Calculated properties

With r²SCAN, we obtain for Ca2Cu5N3 (P2_1/m) a unit cell volume of 524.8 Å³ and a number of formula units Z of 4.

Calculations on NiPtBi2O8 (P2/m) with GGA-PBEsol yield a unit cell volume (12 atoms) of 145.4 Å³ and a volume per atom of 12.11 Å³.

Calculations on D022-Mn3Ga (I4/mmm) with GGA-PBE yield a unit cell volume (Z = 2) of 101.2 Å³.

With r2SCAN+rVV10, we obtain for NaLaS2 (P6_3mc) a unit cell volume of 204.7 Å³ and a number of formula units Z of 2.

Calculations on Mg3NiO4 (Pm-3m) with r2SCAN+U yield a unit cell volume of 74.16 Å³ and a number of atoms in the cell of 8.

Calculations on Ba2Cu2TeSe2 (P-1) with HSE06 yield a unit cell volume of 203.1 Å³ and a number of atoms in the cell of 7.

With r2SCAN+SOC, we obtain for Ti5C3P2 (R-3m) a unit cell volume (hexagonal axes, Z = 3) of 362.7 Å³.

Calculations on Tl2Cu6SeS3 (Cm) with LDA yield a unit cell volume (24 atoms) of 407.0 Å³.

With HSE06, we obtain for Sr3TeS6 (C2/m) a unit cell volume (20 atoms) of 533.6 Å³.

Calculations on Mg4B4O (P-3m1) with r²SCAN yield a unit cell volume (9 atoms) of 97.92 Å³.

With SevenNet-l3i5 (machine-learned potential), we obtain for monoclinic AlGaO3 a unit cell volume (20 atoms) of 203.6 Å³.

Calculations on LuSi (Cmcm) with BLYP yield a unit cell volume of 166.9 Å³ and a number of formula units Z of 4.